First-principles data

According to r2SCAN + spin-orbit coupling, Ag<sub>3</sub>SbCl<sub>2</sub>F<sub>6</sub> in C2/m has a VB spin splitting of 0.00 meV, a k-linear spin-splitting coefficient of the valence band of 0.00 eV Å, a conduction band spin-splitting energy of 0.00 meV and a conduction-band spin-splitting coefficient α of 0.00 eV Å.
At the r2SCAN+U level, Nd3FeO6 in Cmc21 shows a 1D u<sub>rms</sub>(Nd) at 0 K of 0.032 Å, a 1D u<sub>rms</sub>(Fe) at 0 K of 0.039 Å and a 1D u<sub>rms</sub>(O) at 0 K of 0.057 Å.
At the DFT (r2SCAN) level, Sn<sub>2</sub>Pt<sub>9</sub>Zr in P4/mmm shows an interband ε<sub>2</sub> averaged over 800–2500 nm of 28.
According to DFT (r2SCAN), MoNa<sub>8</sub>K<sub>7</sub>C<sub>16</sub> in Pm has a volume per atom of 19.2 Å^3/atom.
At the r2SCAN+rVV10 level, SnGaSr<sub>2</sub>P in P2<sub>1</sub>/m shows a single-crystal elastic constant C46 of -1.1 GPa.
According to r2SCAN + spin-orbit coupling, ZnCdSeS in R3m (remark: The undoped crystal's own electrons and holes change the coefficient by 10 μV/K or more up to 10¹⁸ per cm³ at 900 K, and the second set's often at heavier doping and lower temperature too. Those values hang on the gap, and on giving electrons and holes the same relaxation time. r2SCAN usually makes a gap too narrow. HSE06 gives these bands a gap of 1.49 eV) has a σ<sub>a</sub>/τ (undoped, 600 K) of 0.00023 ×10¹⁸ per Ω m s, a σ<sub>a</sub>/τ (undoped, 900 K) of 0.011 ×10¹⁸ per Ω m s, a σ<sub>cc</sub>/τ at zero doping and T = 600 K of 0.00017 ×10¹⁸ per Ω m s and a σ<sub>cc</sub>/τ at zero doping and T = 900 K of 0.0086 ×10¹⁸ per Ω m s.
According to r2SCAN+U + spin-orbit coupling, holes in the valence band of NiCa<sub>4</sub>O<sub>6</sub> in R-3c (remark: The holes are so heavy that they may hop rather than move in bands, which the calculation assumes) has a highest power factor normalised by the relaxation time at room temperature of 11 ×10¹⁰ W/(m K² s), a highest power factor normalised by the relaxation time at 600 K of 13 ×10¹⁰ W/(m K² s) and a highest power factor normalised by the relaxation time at 900 K of 14 ×10¹⁰ W/(m K² s).
According to r2SCAN+rVV10, CoTe<sub>2</sub> (cobalt ditelluride) in P-3m1 has a formation energy from the elements of -0.17 eV/atom. Experimentally, CoTe2 (Pnnm) has a formation enthalpy of -19.5 kcal/mol (measured at 603-723 K, corrected to 298 K with estimated heat capacity change, emf cell).